SbAs (antimony arsenide) in C2/m by r2SCAN+rVV10 => energy above hull 28 meV/atom, cohesive energy 2.91 eV/atom, states at Fermi level 0.05 per eV per atom, unenhanced Sommerfeld coefficient 0.22 mJ/(mol K²), density 5.97 g/cm³, formation energy with spin-orbit coupling 0.019 eV/atom; vs experimental value: SbAs (allemontite, R-3m): density 6.277 g/cm³ (X-ray cell)
Ca$_{4}$Sr$_{3}$Ba$_{4}$ in C2/m by r2SCAN => energy above hull 32 meV/atom, cohesive energy 1.97 eV/atom, states at Fermi level 0.96 per eV per atom, unenhanced Sommerfeld coefficient 24.8 mJ/(mol K²), density 2.74 g/cm³
ordered Zr$_{0.5}$Ti$_{1.5}$Fe in P4/mmm by r2SCAN => energy above hull 58 meV/atom, cohesive energy 4.94 eV/atom, states at Fermi level 0.91 per eV per atom, unenhanced Sommerfeld coefficient 6.45 mJ/(mol K²), density 6.17 g/cm³
H$_{5}$Se in Cm by r2SCAN+rVV10 => energy above hull 63 meV/atom, cohesive energy 2.34 eV/atom, states at Fermi level 0.07 per eV per atom, unenhanced Sommerfeld coefficient 1.02 mJ/(mol K²), density 1.87 g/cm³
PtMgTe in F$\bar{4}$3m by r2SCAN => energy above hull 78 meV/atom, cohesive energy 3.95 eV/atom, states at Fermi level 0.13 per eV per atom, unenhanced Sommerfeld coefficient 0.96 mJ/(mol K²), density 8.98 g/cm³, formation energy with spin-orbit coupling -0.696 eV/atom
Zn$_{2}$La$_{5}$Sb in I4/mcm by r2SCAN => energy above hull 26 meV/atom, cohesive energy 3.70 eV/atom, states at Fermi level 0.79 per eV per atom, unenhanced Sommerfeld coefficient 14.96 mJ/(mol K²), density 6.38 g/cm³, formation energy with spin-orbit coupling -0.553 eV/atom
Sn$_{2}$ScY$_{3}$C in Immm by r2SCAN => energy above hull 12 meV/atom, cohesive energy 5.25 eV/atom, states at Fermi level 0.06 per eV per atom, unenhanced Sommerfeld coefficient 0.91 mJ/(mol K²), density 5.41 g/cm³, formation energy with spin-orbit coupling -0.890 eV/atom
Sn$_{5}$Au$_{4}$Ca in Immm by r2SCAN => energy above hull 61 meV/atom, cohesive energy 3.47 eV/atom, states at Fermi level 0.39 per eV per atom, unenhanced Sommerfeld coefficient 9.3 mJ/(mol K²), density 9.12 g/cm³, formation energy with spin-orbit coupling -0.276 eV/atom
IrCo$_{4}$Hf in F$\bar{4}$3m by r2SCAN => energy above hull 65 meV/atom, cohesive energy 5.68 eV/atom, states at Fermi level 0.72 per eV per atom, unenhanced Sommerfeld coefficient 10.14 mJ/(mol K²), density 13.18 g/cm³, formation energy with spin-orbit coupling -0.290 eV/atom
FePuH$_{4}$ in Cmcm by r2SCAN => energy above hull 60 meV/atom, cohesive energy 3.21 eV/atom, states at Fermi level 0.09 per eV per atom, unenhanced Sommerfeld coefficient 1.26 mJ/(mol K²), density 9.48 g/cm³, formation energy with spin-orbit coupling -0.325 eV/atom
Cu$_{2}$SrSb$_{2}$O$_{4}$Se$_{2}$ in I4/mmm by r2SCAN+rVV10 => energy above hull 105 meV/atom, cohesive energy 4.26 eV/atom, states at Fermi level 0.30 per eV per atom, unenhanced Sommerfeld coefficient 7.8 mJ/(mol K²), density 6.09 g/cm³, formation energy with spin-orbit coupling -1.288 eV/atom
D03 GaFe$_{3}$ by r2SCAN => energy above hull 65 meV/atom, cohesive energy 4.27 eV/atom, states at Fermi level 1.19 per eV per atom, unenhanced Sommerfeld coefficient 11.20 mJ/(mol K²), density 8.10 g/cm³
Pd$_{6}$TiLa in P4/mmm by r2SCAN => energy above hull 25 meV/atom, cohesive energy 4.87 eV/atom, states at Fermi level 0.25 per eV per atom, unenhanced Sommerfeld coefficient 4.64 mJ/(mol K²), density 10.3 g/cm³
Zn$_{2}$CuPt$_{2}$NiTi$_{2}$ in P$\bar{4}$m2 by r2SCAN => energy above hull 40 meV/atom, cohesive energy 4.62 eV/atom, states at Fermi level 0.53 per eV per atom, unenhanced Sommerfeld coefficient 10.00 mJ/(mol K²), density 11.01 g/cm³, formation energy with spin-orbit coupling -0.588 eV/atom
eta6-Sn$_{4}$Cu$_{5}$ by r2SCAN => energy above hull 27 meV/atom, cohesive energy 3.59 eV/atom, states at Fermi level 0.32 per eV per atom, unenhanced Sommerfeld coefficient 6.75 mJ/(mol K²), density 8.37 g/cm³, formation energy with spin-orbit coupling 0.030 eV/atom
Zn$_{3}$PdZr$_{3}$ in Imm2 by r2SCAN => energy above hull 79 meV/atom, cohesive energy 4.02 eV/atom, states at Fermi level 0.73 per eV per atom, unenhanced Sommerfeld coefficient 12.11 mJ/(mol K²), density 7.53 g/cm³